Simulation summary

DFT (r2SCAN) predicts that La5Sn3I (space group P63/mcm) has a 5d orbital population per La atom (occupied states) of 2.1, an occupied La 5d band center relative to the Fermi level of -1.79 eV, a 4f orbital population per La atom (occupied states) of 0.1, an occupied La 4f band center relative to the Fermi level of -1.23 eV, a 5s orbital population per Sn atom (occupied states) of 1.4 and an occupied Sn 5s band center relative to the Fermi level of -6.83 eV. r2SCAN+rVV10 predicts that the (2-1-13) surface of In6SnBr8 (space group R-3) has a surface energy σ of 0.2 J m-2. DFT (r2SCAN) predicts that BaAg₂SiS₄ (space group I222) (remark: signs depend on the cell's orientation) has an ionic Pockels coefficient r52 of 2.50 pm/V, an ionic Pockels coefficient r41 of 2.02 pm/V and an ionic Pockels coefficient r63 of 1.44 pm/V. DFT (r2SCAN) predicts that CaYAg₂ (space group P4/mmm) has an E_form of -0.3 eV/atom.